{"formula": "AuIrBa2", "sg": "P2_1/m, No. 11", "xc": "DFT (r2SCAN)", "spin polarisation of the current, negative for the minority spin [%]": 0.00, "lowest plasma frequency of any direction [eV]": 2.11, "highest plasma frequency of any direction [eV]": 2.99, "resistivity times mean free path [10⁻¹⁶ Ω m²]": 27.9, "resistivity times mean free path, along the best axis [10⁻¹⁶ Ω m²]": 21.1, "resistivity times mean free path, along the worst axis [10⁻¹⁶ Ω m²]": 36.2}